Computed values

rhodium(III) oxide(II), at 300 kelvin; r2SCAN meta-GGA; lattice thermal conductivity within one 100 nm grain (a): 19 W/(m K); lattice thermal conductivity within one 100 nm grain (b): 22 W/(m K); lattice thermal conductivity within one 100 nm grain (c): 24 W/(m K)